DFT results

titanium orthosilicate (TiSiO4) (space group Cmmm)
functional: LDA
unit cell volume: 106.0 Å³
number of atoms in the cell: 12

La4Sb2O (space group I4/mmm)
functional: r2SCAN+rVV10
unit cell volume: 402.8 Å³
number of formula units Z: 2

WPI (space group P-6m2)
functional: PBE+D3(BJ)
unit cell volume: 117.2 Å³
number of atoms in the cell: 6
volume per atom: 19.53 Å³

Ni3Te (space group Cmcm)
functional: r2SCAN
unit cell volume (16 atoms): 217.9 Å³

rhombohedral bismuth triselenide (space group R-3m)
functional: PBE+D3
unit cell volume (hexagonal axes): 435.8 Å³
number of atoms in the cell: 15

Ni-Au-In compound Ni2AuIn2 (space group P3m1)
functional: PBEsol
unit cell volume: 82.92 Å³
number of atoms in the cell: 5
volume per atom: 16.58 Å³

Li-Zn-Sc-Ni compound Li3ZnSc8Ni4 (space group I4/mmm)
functional: r2SCAN
unit cell volume (Z = 2): 576.1 Å³
volume per atom: 18.00 Å³

simple cubic elemental tin
functional: LDA
unit cell volume (1 atom): 27.40 Å³

Dy2OSe2 (space group Pnma)
functional: r2SCAN
unit cell volume (Z = 4): 436.8 Å³

SbSeCl (space group Cmc21)
functional: r2SCAN+D3(BJ)
unit cell volume: 336.9 Å³
number of atoms in the cell: 12

bcc magnesium metal
functional: PET-MAD-S 1.6 (machine-learned potential)
unit cell volume (2 atoms): 45.02 Å³

Ag-Zn compound Ag4Zn5 (space group I4/mmm)
functional: PBEsol
unit cell volume (18 atoms): 271.6 Å³

Nb-Ru compound Nb3Ru (space group Cmcm)
functional: PBEsol
unit cell volume (Z = 4): 260.5 Å³

W-Mo-Cu-Al compound WMoCuAl5 (space group P4/mmm)
functional: PBE
unit cell volume: 118.4 Å³
number of atoms in the cell: 8
volume per atom: 14.79 Å³

Mn-Ru-Pt-Co compound MnRuPtCo (space group P4mm)
functional: PBEsol
remark: not the ground state
unit cell volume (4 atoms): 51.35 Å³

Ca3AsBr3 (space group Pm-3m)
functional: r2SCAN+D3(BJ)
unit cell volume (7 atoms): 203.6 Å³